orthorhombic TiGe2(010)/tetragonal FeGa3(111), fit 2 by r2SCAN+rVV10 → shortest interatomic distance across the interface 2.38 Å, interface dipole Δ 0.297 eV
cubic GaAs(100)/cubic CuBr(100), fit 2 by r2SCAN+rVV10 → shortest interatomic distance across the interface 2.28 Å
hexagonal Ru(0001)/tetragonal NbP(001), fit 2 by r2SCAN+rVV10 → shortest interatomic distance across the interface 2.58 Å
trigonal SiO2(01-11)/anti-Ruddlesden–Popper Ca4Bi2O(001) by r2SCAN+rVV10 → shortest interatomic distance across the interface 2.12 Å